Calculated properties

Within GFN1-xTB (tight binding), GaB$_5$N$_3$P$_3$ (P3m1) is found to have a cell volume V (12 atoms) of 122.7 Å³ and a volume per atom of 10.22 Å³.
Within PET-OMat-S (machine-learned potential), Y$_2$Zn$_2$Te (P$\bar{6}$m2) is found to have a cell volume V of 123.2 Å³ and a number of formula units Z of 1.
Within RPBE, hcp Mg (P6$_3$/mmc) is found to have a cell volume V of 47.14 Å³ and a number of atoms in the cell of 2.
CoNiSi$_2$ (Pmc2$_1$) was studied in MACE-MPA-0 (machine-learned potential), where its cell volume V (8 atoms) equals 94.87 Å³ and its volume per atom equals 11.86 Å³.
Na$_5$Bi$_2$H (Amm2) was studied in DFT-r2SCAN, where its cell volume V equals 442.2 Å³ and its number of atoms in the cell equals 16.
Sc$_2$TaNbN$_4$ (P3m1) was studied in DFT-PBE, where its cell volume V (16 atoms) equals 175.4 Å³.
FrK4H5 (C2/m) was studied in r2SCAN+rVV10, where its cell volume V (Z = 2) equals 487.2 Å³ and its volume per atom equals 24.36 Å³.
FeCo$_2$Pt$_3$ (Cm) was studied in DFT-PBEsol, where its cell volume V equals 158.8 Å³ and its number of atoms in the cell equals 12.
Sc$_2$O$_3$ (R$\bar{3}$c) was studied in DFT-PBE, where its cell volume V (hexagonal axes, Z = 6) equals 356.3 Å³ and its volume per atom equals 11.88 Å³.
GaAl$_5$PSb$_2$As$_3$ (Pm) was studied in DFT-PBE, where its cell volume V equals 302.0 Å³ and its number of atoms in the cell equals 12.
BaPb$_3$Se$_4$ (Cmmm) was studied in PET-OMAD-S (machine-learned potential), where its cell volume V equals 482.9 Å³ and its number of formula units Z equals 2.
Within DFT-PBE, NaLiClBr (R3m) is found to have a cell volume V (hexagonal axes) of 264.4 Å³ and a number of formula units Z of 3.
Rb$_2$O$_2$ (P4$_2$/mnm) was studied in DFT-r2SCAN, where its cell volume V (Z = 2) equals 215.6 Å³.
Within DFT (LDA), Mg$_3$ZnO$_2$S$_2$ (Pmm2) is found to have a cell volume V of 104.7 Å³ and a number of formula units Z of 1.
Au$_2$ZnGa$_3$ (Pn$\bar{3}$m) was studied in HSE12s, where its cell volume V (12 atoms) equals 226.1 Å³.
Within DFT-PBEsol, MnFe6Co (Amm2) is found to have a cell volume V (Z = 2) of 173.3 Å³.